Simulation summary

r2SCAN+rVV10 predicts that C10H6AgNO2 [No. 15] has a unit cell volume (Z = 8) of 1597 Å³.